Cd3(AsO4)2 (cadmium arsenate) (No. 14), point defect W_As, 4e (0.39, 0.09, 0.19); DFT-HSE06; E(+1/0) - E_VBM: 3.47 eV; E_CBM - E(+1/0): 0.04 eV